PbAt2, sheet; r2SCAN+rVV10+SOC; ionisation energy: 5.39 eV
LaBiO4 [C2/c], interstitial O; r2SCAN with HSE06 band edges (remark: further charges may be stable); acceptor level (0/-) above E<sub>v</sub>: 2.33 eV; acceptor level (0/-) below E<sub>c</sub>: 0.12 eV